Computed values

Task: estimate the DFT-r2SCAN result for NaHfFeH6 (space group F-43m).
Answer: ρ 6.49 g/cm^3, atomisation energy per atom 3.16 eV atom⁻¹ and electronic density of states at the Fermi level N(E_F) 0.117 per eV per atom

Task: estimate the r2SCAN with spin-orbit coupling result for cubic RuBa2H6 (space group Fm-3m).
Answer: r²SCAN valence-band split-off gap Δ_so 0.091 eV, VBM spin splitting (r2SCAN) 0.000 meV, α_R (VBM, r2SCAN) 0.00 eV Å, r²SCAN spin-splitting energy ΔE at the CBM 0.000 meV and r²SCAN conduction-band-edge Rashba constant 0.00 eV Å

Task: estimate the PET-OMAD-S (machine-learned potential) result for cubic Ga4AsN3 (space group P-43m).
Answer: v_L (polycrystal) 6.121 km/s, aggregate shear-wave velocity V_S 3.372 km/s and θ_D from the mean sound velocity 466.0 K

Q: What does DFT-r2SCAN give for tetragonal NiW2B2 (space group P4/mbm)?
A: The heat of formation is -0.36 eV atom⁻¹.